Simulation summary

* Rb<sub>3</sub>AuPo [P6<sub>3</sub>/m, No. 176]: r²SCAN+rVV10 electronic DOS at the Fermi energy 0.24 per eV per atom
* SrPtZn [Pnma, No. 62]: r²SCAN electronic DOS at the Fermi energy 0.30 per eV per atom
* Mg2TiRh4In [P4/mmm]: r²SCAN electronic DOS at the Fermi energy 0.24 per eV per atom
* Hf<sub>2</sub>VAl<sub>3</sub> [P6<sub>3</sub>/mmc, No. 194]: r²SCAN electronic DOS at the Fermi energy 0.25 per eV per atom
* Ti<sub>4</sub>InC [Cmcm, No. 63]: r²SCAN electronic DOS at the Fermi energy 0.65 per eV per atom
* Ca<sub>2</sub>Ag<sub>3</sub>GaGe<sub>4</sub> [P-4m2, No. 115]: r²SCAN electronic DOS at the Fermi energy 0.25 per eV per atom
* Mn2Pd8Te [Immm]: r²SCAN electronic DOS at the Fermi energy 0.36 per eV per atom
* Y<sub>6</sub>Ga<sub>2</sub>O [P2<sub>1</sub>/c, No. 14]: r²SCAN electronic DOS at the Fermi energy 0.41 per eV per atom
* Zr<sub>3</sub>NbBi [C2/m, No. 12]: r²SCAN electronic DOS at the Fermi energy 0.75 per eV per atom
* Nb2CrRu [Fm-3m]: r²SCAN electronic DOS at the Fermi energy 0.38 per eV per atom
* Sc<sub>5</sub>Ga<sub>2</sub>Te [I4/mcm, No. 140]: r²SCAN electronic DOS at the Fermi energy 0.72 per eV per atom
* Sr<sub>3</sub>AcMn<sub>2</sub>O<sub>8</sub> [Amm2, No. 38]: r²SCAN+U electronic DOS at the Fermi energy 0.046 per eV per atom
* BaCa<sub>3</sub>Zn [P2<sub>1</sub>/m, No. 11]: r²SCAN electronic DOS at the Fermi energy 0.92 per eV per atom
* CoAl<sub>6</sub>Ge<sub>2</sub> [P-62m, No. 189]: r²SCAN electronic DOS at the Fermi energy 0.17 per eV per atom
* MoPt<sub>12</sub>In<sub>3</sub> [P4/mmm, No. 123]: r²SCAN electronic DOS at the Fermi energy 0.55 per eV per atom
* Sc3Ni2Ge4 [C2/m]: r²SCAN electronic DOS at the Fermi energy 0.37 per eV per atom
* Sc<sub>2</sub>HfNi<sub>4</sub>Ge<sub>4</sub> [Immm, No. 71]: r²SCAN electronic DOS at the Fermi energy 0.61 per eV per atom
* VRu<sub>3</sub>Si [Cmcm, No. 63]: r²SCAN electronic DOS at the Fermi energy 0.51 per eV per atom
* Ru<sub>3</sub>CuGa<sub>4</sub> [Pmmm, No. 47]: r²SCAN electronic DOS at the Fermi energy 0.23 per eV per atom
* Ir<sub>7</sub>Al [Fm-3m, No. 225]: r²SCAN electronic DOS at the Fermi energy 0.64 per eV per atom
* Ca<sub>2</sub>Cu<sub>15</sub>Ga<sub>2</sub> [R-3m, No. 166]: r²SCAN electronic DOS at the Fermi energy 0.38 per eV per atom
* YScFe<sub>4</sub> [F-43m, No. 216]: r²SCAN electronic DOS at the Fermi energy 1.05 per eV per atom
* Y4Ga2N [I4/mmm]: r²SCAN electronic DOS at the Fermi energy 0.44 per eV per atom
* Mo<sub>4</sub>Rh<sub>2</sub>Ir<sub>3</sub> [C2/m, No. 12]: r²SCAN electronic DOS at the Fermi energy 0.75 per eV per atom